compound  space group  case  theory  result
calcium vanadium oxide (Ca2VO4)  I-42d, tetragonal  absolute temperature 600 K  r2SCAN+U  isochoric heat capacity 2.59 MJ/(m³ K)
KV2SbO8  Pnma, orthorhombic  absolute temperature 300 K  r²SCAN  isochoric heat capacity 2.08 MJ/(m³ K); cubic forces at classical thermal displacements percent of harmonic 14